1. cubic Sc4As3S (Pm-3m): r2SCAN meta-GGA ρph(300 K) along the best-conducting direction (r2SCAN, SOC-corrected where applicable) 19.27 μΩ cm
2. orthorhombic NiScSi (Pnma): r2SCAN meta-GGA ρph(300 K) along the best-conducting direction (r2SCAN, SOC-corrected where applicable) 20.07 μΩ cm
3. Mg2NiCu3 (R-3m), spin-orbit: if heavy: r2SCAN meta-GGA ρph(300 K) along the best-conducting direction (r2SCAN, SOC-corrected where applicable) 6.24 μΩ cm, ratio of worst-direction to best-direction resistivity in r2SCAN, after any SOC correction 1.49, r2SCAN Ziman electron-phonon resistivity at 77 K, SOC-corrected where applicable 1.07 μΩ cm, d ln ρe-ph/dT at T = 300 K (r2SCAN, SOC-corrected where applicable) 0.366 % per K, Drude momentum relaxation time of electrons at 300 K in r2SCAN, with any spin-orbit coupling correction included 24.9 fs, plasma frequency ωp (r²SCAN, with any spin-orbit correction) 5.30 eV
4. orthorhombic VNbB3 (Cmcm): r2SCAN meta-GGA ρph(300 K) along the best-conducting direction (r2SCAN, SOC-corrected where applicable) 13.36 μΩ cm
5. Sc6CN2 (C2/m): r2SCAN meta-GGA ρph(300 K) along the best-conducting direction (r2SCAN, SOC-corrected where applicable) 20.03 μΩ cm
6. orthorhombic Zn5Ni5Sr2 (Cmmm), spin-orbit: if heavy: r2SCAN meta-GGA ρph(300 K) along the best-conducting direction (r2SCAN, SOC-corrected where applicable) 14.95 μΩ cm, ratio of worst-direction to best-direction resistivity in r2SCAN, after any SOC correction 1.68, r2SCAN Ziman electron-phonon resistivity at 77 K, SOC-corrected where applicable 3.58 μΩ cm, d ln ρe-ph/dT at T = 300 K (r2SCAN, SOC-corrected where applicable) 0.354 % per K, Drude momentum relaxation time of electrons at 300 K in r2SCAN, with any spin-orbit coupling correction included 15.8 fs, plasma frequency ωp (r²SCAN, with any spin-orbit correction) 3.89 eV
7. tetragonal Zn2La4O (I4/mmm): r2SCAN meta-GGA ρph(300 K) along the best-conducting direction (r2SCAN, SOC-corrected where applicable) 50.84 μΩ cm